Calculated properties

Hg5Se4S [R3m]
functional: r²SCAN with spin–orbit coupling
remark: The undoped crystal's own electrons and holes change the coefficient by 10 μV/K or more up to 10¹⁹ per cm³ at 300 K, up to 10²⁰ at 600 K and up to 10²⁰ at 900 K, and the second set's often at heavier doping and lower temperature too. Those values, of which some even have their sign reversed, hang on the overlap, and on giving electrons and holes the same relaxation time. r2SCAN can close a real gap
undoped electrical conductivity over relaxation time at 300 K: 0.86 ×10¹⁸ per Ω m s
undoped electrical conductivity over relaxation time at 600 K: 2.3 ×10¹⁸ per Ω m s
undoped electrical conductivity over relaxation time at 900 K: 4.0 ×10¹⁸ per Ω m s

Cu2CdSnTeSe3 [Cm]
functional: r²SCAN with spin–orbit coupling
remark: The undoped crystal's own electrons and holes change the coefficient by 10 μV/K or more up to 10¹⁹ per cm³ at 300 K, up to 10²⁰ at 600 K and up to 10²⁰ at 900 K, and the second set's often at heavier doping and lower temperature too. Those values, of which some even have their sign reversed, hang on the gap, and on giving electrons and holes the same relaxation time. r2SCAN usually makes a gap too narrow. HSE06 gives these bands a gap of 0.53 eV
undoped electrical conductivity over relaxation time at 300 K: 0.45 ×10¹⁸ per Ω m s
undoped electrical conductivity over relaxation time at 600 K: 1.4 ×10¹⁸ per Ω m s
undoped electrical conductivity over relaxation time at 900 K: 3.2 ×10¹⁸ per Ω m s

monoclinic PtSeO3 [P21/m]
functional: r²SCAN with spin–orbit coupling
undoped electrical conductivity over relaxation time along the best-conducting direction at 900 K: 0.00014 ×10¹⁸ per Ω m s
second-largest eigenvalue of the σ/τ tensor at zero doping and 900 K: 7.7e-05 ×10¹⁸ per Ω m s
lowest principal conductivity over scattering time at 900 K without doping: 3.9e-05 ×10¹⁸ per Ω m s

tetragonal HfGeTe [P4/nmm]
functional: HSE06 with spin–orbit coupling
intrinsic σ/τ along the a axis at 300 K: 380 ×10¹⁸ per Ω m s
intrinsic σ/τ along the a axis at 600 K: 380 ×10¹⁸ per Ω m s
intrinsic σ/τ along the a axis at 900 K: 370 ×10¹⁸ per Ω m s
σ_c/τ (undoped, 300 K): 35 ×10¹⁸ per Ω m s
σ_c/τ (undoped, 600 K): 35 ×10¹⁸ per Ω m s
σ_c/τ (undoped, 900 K): 35 ×10¹⁸ per Ω m s

hexagonal Pt2YB [P6222]
functional: r²SCAN with spin–orbit coupling
remark: The undoped crystal's own electrons and holes change the coefficient by 10 μV/K or more up to 10²¹ per cm³ at 300 K, up to 10²¹ at 600 K and up to 10²¹ at 900 K, and the second set's often at heavier doping and lower temperature too. Those values, of which some even have their sign reversed, hang on the overlap, and on giving electrons and holes the same relaxation time. r2SCAN can close a real gap. HSE06 gives these bands no gap
intrinsic σ/τ along the a axis at 300 K: 29 ×10¹⁸ per Ω m s
intrinsic σ/τ along the a axis at 600 K: 33 ×10¹⁸ per Ω m s
intrinsic σ/τ along the a axis at 900 K: 38 ×10¹⁸ per Ω m s
σ_c/τ (undoped, 300 K): 57 ×10¹⁸ per Ω m s
σ_c/τ (undoped, 600 K): 64 ×10¹⁸ per Ω m s
σ_c/τ (undoped, 900 K): 73 ×10¹⁸ per Ω m s

tetragonal CdCu2SiSe4 [I-42m]
functional: HSE06 with spin–orbit coupling
undoped electrical conductivity over relaxation time at 900 K: 0.00072 ×10¹⁸ per Ω m s

monoclinic Zr2HfCa3N6 [C2/m]
functional: HSE06 with spin–orbit coupling
undoped electrical conductivity over relaxation time along the best-conducting direction at 900 K: 0.0018 ×10¹⁸ per Ω m s
second-largest eigenvalue of the σ/τ tensor at zero doping and 900 K: 0.0018 ×10¹⁸ per Ω m s
lowest principal conductivity over scattering time at 900 K without doping: 0.0014 ×10¹⁸ per Ω m s

cubic AlPd [P213]
functional: r²SCAN with spin–orbit coupling
remark: The undoped crystal's own electrons and holes change the coefficient by 10 μV/K or more up to 10²¹ per cm³ at 300 K, up to 10²¹ at 600 K and up to 10²¹ at 900 K, and the second set's often at heavier doping and lower temperature too. Those values hang on the overlap, and on giving electrons and holes the same relaxation time. HSE06 gives these bands no gap
undoped electrical conductivity over relaxation time at 300 K: 350 ×10¹⁸ per Ω m s
undoped electrical conductivity over relaxation time at 600 K: 350 ×10¹⁸ per Ω m s
undoped electrical conductivity over relaxation time at 900 K: 350 ×10¹⁸ per Ω m s

Sr2Cu2ZnO2S2 [I4/mmm]
functional: r²SCAN with spin–orbit coupling
intrinsic σ/τ along the a axis at 900 K: 0.0023 ×10¹⁸ per Ω m s
σ_c/τ (undoped, 900 K): 0.0017 ×10¹⁸ per Ω m s

orthorhombic CZTS (Cu2ZnSnS4) [Pmn21]
functional: r²SCAN with spin–orbit coupling
remark: The undoped crystal's own electrons and holes change the coefficient by 10 μV/K or more up to 10¹⁹ per cm³ at 600 K and up to 10²⁰ at 900 K, and the second set's often at heavier doping and lower temperature too. Those values, of which some even have their sign reversed, hang on the gap, and on giving electrons and holes the same relaxation time. r2SCAN usually makes a gap too narrow. HSE06 gives these bands a gap of 1.22 eV
intrinsic σ/τ along the a axis at 300 K: 0.00088 ×10¹⁸ per Ω m s
intrinsic σ/τ along the a axis at 600 K: 0.10 ×10¹⁸ per Ω m s
intrinsic σ/τ along the a axis at 900 K: 0.61 ×10¹⁸ per Ω m s
conductivity-to-relaxation-time ratio (undoped, b direction, 300 K): 0.00060 ×10¹⁸ per Ω m s
conductivity-to-relaxation-time ratio (undoped, b direction, 600 K): 0.073 ×10¹⁸ per Ω m s
conductivity-to-relaxation-time ratio (undoped, b direction, 900 K): 0.43 ×10¹⁸ per Ω m s

rhombohedral SmNaTe2 [R-3m]
functional: r²SCAN with spin–orbit coupling
remark: The undoped crystal's own electrons and holes change the coefficient by 10 μV/K or more up to 10¹⁸ per cm³ at 900 K, and the second set's often at heavier doping and lower temperature too. Those values hang on the gap, and on giving electrons and holes the same relaxation time. r2SCAN usually makes a gap too narrow. In the DFT code and without spin-orbit coupling, HSE06 gives these bands a gap of 1.72 eV
undoped electrical conductivity over relaxation time at 600 K: 0.00015 ×10¹⁸ per Ω m s
undoped electrical conductivity over relaxation time at 900 K: 0.010 ×10¹⁸ per Ω m s

orthorhombic InLaSe2 [Amm2]
functional: HSE06 with spin–orbit coupling
undoped electrical conductivity over relaxation time at 300 K: 0.0039 ×10¹⁸ per Ω m s
undoped electrical conductivity over relaxation time at 600 K: 0.24 ×10¹⁸ per Ω m s
undoped electrical conductivity over relaxation time at 900 K: 1.2 ×10¹⁸ per Ω m s

ScB2C2 [Pbam]
functional: r²SCAN with spin–orbit coupling
remark: The undoped crystal's own electrons and holes change the coefficient by 10 μV/K or more up to 10²¹ per cm³ at 300 K, up to 10²¹ at 600 K and up to 10²¹ at 900 K, and the second set's often at heavier doping and lower temperature too. Those values, of which some even have their sign reversed, hang on the overlap, and on giving electrons and holes the same relaxation time. r2SCAN can close a real gap
intrinsic σ/τ along the a axis at 300 K: 290 ×10¹⁸ per Ω m s
intrinsic σ/τ along the a axis at 600 K: 290 ×10¹⁸ per Ω m s
intrinsic σ/τ along the a axis at 900 K: 290 ×10¹⁸ per Ω m s
conductivity-to-relaxation-time ratio (undoped, b direction, 300 K): 260 ×10¹⁸ per Ω m s
conductivity-to-relaxation-time ratio (undoped, b direction, 600 K): 260 ×10¹⁸ per Ω m s
conductivity-to-relaxation-time ratio (undoped, b direction, 900 K): 260 ×10¹⁸ per Ω m s

FeSi4P4 [P1]
functional: r²SCAN with spin–orbit coupling
remark: The undoped crystal's own electrons and holes change the coefficient by 10 μV/K or more up to 10¹⁸ per cm³ at 900 K, and the second set's often at heavier doping and lower temperature too. Those values hang on the gap, and on giving electrons and holes the same relaxation time. r2SCAN usually makes a gap too narrow. HSE06 gives these bands a gap of 1.76 eV
undoped electrical conductivity over relaxation time at 600 K: 6.9e-05 ×10¹⁸ per Ω m s
undoped electrical conductivity over relaxation time at 900 K: 0.0082 ×10¹⁸ per Ω m s

tetragonal Al2Ru [I4/mmm]
functional: HSE06 with spin–orbit coupling
intrinsic σ/τ along the a axis at 300 K: 0.00061 ×10¹⁸ per Ω m s
intrinsic σ/τ along the a axis at 600 K: 0.15 ×10¹⁸ per Ω m s
intrinsic σ/τ along the a axis at 900 K: 1.3 ×10¹⁸ per Ω m s
σ_c/τ (undoped, 300 K): 0.00099 ×10¹⁸ per Ω m s
σ_c/τ (undoped, 600 K): 0.25 ×10¹⁸ per Ω m s
σ_c/τ (undoped, 900 K): 2.1 ×10¹⁸ per Ω m s

triclinic AuN2Te [P-1]
functional: HSE06 with spin–orbit coupling
undoped electrical conductivity over relaxation time along the best-conducting direction at 600 K: 0.00063 ×10¹⁸ per Ω m s
undoped electrical conductivity over relaxation time along the best-conducting direction at 900 K: 0.037 ×10¹⁸ per Ω m s
second-largest eigenvalue of the σ/τ tensor at zero doping and 600 K: 0.00021 ×10¹⁸ per Ω m s
second-largest eigenvalue of the σ/τ tensor at zero doping and 900 K: 0.012 ×10¹⁸ per Ω m s

YP7 [P21/c]
functional: HSE06 with spin–orbit coupling
undoped electrical conductivity over relaxation time at 600 K: 0.00020 ×10¹⁸ per Ω m s
undoped electrical conductivity over relaxation time at 900 K: 0.013 ×10¹⁸ per Ω m s

orthorhombic AgNa2Sb [Cmcm]
functional: HSE06 with spin–orbit coupling
intrinsic σ/τ along the a axis at 600 K: 0.00024 ×10¹⁸ per Ω m s
intrinsic σ/τ along the a axis at 900 K: 0.011 ×10¹⁸ per Ω m s
conductivity-to-relaxation-time ratio (undoped, b direction, 600 K): 0.00022 ×10¹⁸ per Ω m s
conductivity-to-relaxation-time ratio (undoped, b direction, 900 K): 0.014 ×10¹⁸ per Ω m s
σ_c/τ (undoped, 600 K): 0.00044 ×10¹⁸ per Ω m s
σ_c/τ (undoped, 900 K): 0.026 ×10¹⁸ per Ω m s

hexagonal ZnYGe [P63/mmc]
functional: r²SCAN with spin–orbit coupling
remark: The undoped crystal's own electrons and holes change the coefficient by 10 μV/K or more up to 10²¹ per cm³ at 300 K, up to 10²¹ at 600 K and up to 10²¹ at 900 K, and the second set's often at heavier doping and lower temperature too. Those values, of which some even have their sign reversed, hang on the overlap, and on giving electrons and holes the same relaxation time. r2SCAN can close a real gap. HSE06 gives these bands no gap
intrinsic σ/τ along the a axis at 300 K: 180 ×10¹⁸ per Ω m s
intrinsic σ/τ along the a axis at 600 K: 180 ×10¹⁸ per Ω m s
intrinsic σ/τ along the a axis at 900 K: 180 ×10¹⁸ per Ω m s
σ_c/τ (undoped, 300 K): 92 ×10¹⁸ per Ω m s
σ_c/τ (undoped, 600 K): 92 ×10¹⁸ per Ω m s
σ_c/τ (undoped, 900 K): 91 ×10¹⁸ per Ω m s

monoclinic GaCuOS [P21/c]
functional: r²SCAN with spin–orbit coupling
remark: The undoped crystal's own electrons and holes change the coefficient by 10 μV/K or more up to 10¹⁹ per cm³ at 600 K and up to 10²⁰ at 900 K, and the second set's often at heavier doping and lower temperature too. Those values, of which some even have their sign reversed, hang on the gap, and on giving electrons and holes the same relaxation time. r2SCAN usually makes a gap too narrow. HSE06 gives these bands a gap of 1.33 eV
undoped electrical conductivity over relaxation time at 300 K: 0.00083 ×10¹⁸ per Ω m s
undoped electrical conductivity over relaxation time at 600 K: 0.14 ×10¹⁸ per Ω m s
undoped electrical conductivity over relaxation time at 900 K: 0.88 ×10¹⁸ per Ω m s

monoclinic HgCu2SiTe3Se [Cm]
functional: HSE06 with spin–orbit coupling
undoped electrical conductivity over relaxation time at 300 K: 9.6e-06 ×10¹⁸ per Ω m s
undoped electrical conductivity over relaxation time at 600 K: 0.0085 ×10¹⁸ per Ω m s
undoped electrical conductivity over relaxation time at 900 K: 0.11 ×10¹⁸ per Ω m s

monoclinic PdNb2S5 [C2/m]
functional: r²SCAN with spin–orbit coupling
remark: The undoped crystal's own electrons and holes change the coefficient by 10 μV/K or more up to 10²¹ per cm³ at 300 K, up to 10²¹ at 600 K and up to 10²¹ at 900 K, and the second set's often at heavier doping and lower temperature too. Those values, of which some even have their sign reversed, hang on the overlap, and on giving electrons and holes the same relaxation time. r2SCAN can close a real gap. HSE06 gives these bands no gap
undoped electrical conductivity over relaxation time at 300 K: 20 ×10¹⁸ per Ω m s
undoped electrical conductivity over relaxation time at 600 K: 23 ×10¹⁸ per Ω m s
undoped electrical conductivity over relaxation time at 900 K: 26 ×10¹⁸ per Ω m s

rhombohedral Al8C3N4 [R-3m]
functional: r²SCAN with spin–orbit coupling
remark: The undoped crystal's own electrons and holes change the coefficient by 10 μV/K or more up to 10²¹ per cm³ at 300 K, up to 10²¹ at 600 K and up to 10²¹ at 900 K, and the second set's often at heavier doping and lower temperature too. Those values, of which some even have their sign reversed, hang on the overlap, and on giving electrons and holes the same relaxation time. r2SCAN can close a real gap. HSE06 gives these bands no gap
undoped electrical conductivity over relaxation time at 300 K: 77 ×10¹⁸ per Ω m s
undoped electrical conductivity over relaxation time at 600 K: 77 ×10¹⁸ per Ω m s
undoped electrical conductivity over relaxation time at 900 K: 77 ×10¹⁸ per Ω m s

tetragonal Ni4Ti2HfSb4 [I-42m]
functional: r²SCAN with spin–orbit coupling
remark: The undoped crystal's own electrons and holes change the coefficient by 10 μV/K or more up to 10¹⁸ per cm³ at 600 K and up to 10¹⁹ at 900 K, and the second set's often at heavier doping and lower temperature too. Those values, of which some even have their sign reversed, hang on the gap, and on giving electrons and holes the same relaxation time. HSE06 gives these bands a gap of 0.88 eV
intrinsic σ/τ along the a axis at 600 K: 0.0078 ×10¹⁸ per Ω m s
intrinsic σ/τ along the a axis at 900 K: 0.17 ×10¹⁸ per Ω m s
σ_c/τ (undoped, 600 K): 0.014 ×10¹⁸ per Ω m s
σ_c/τ (undoped, 900 K): 0.28 ×10¹⁸ per Ω m s